Q: What does PET-OMAD-S (machine-learned potential) give for WSe3 in P4/nmm (remark: doubtful: it relaxed to a cell whose proportions differ from the given one's by over 8%)?
A: The unit cell volume (8 atoms) is 258.8 Å³.

Task: estimate the r2SCAN result for zirconium orthogermanate in I4₁/amd, no. 141.
Answer: cell volume V 282.7 Å³, number of atoms in the cell 24 and volume per atom 11.78 Å³